Simulation summary

## CuSe3Br [Pmna]
GGA-PBE results
ρ_calc: 4.51 g/cm3
ΔE vs. competing phases: 25 meV per atom
cohesive energy of the solid: 2.70 eV/atom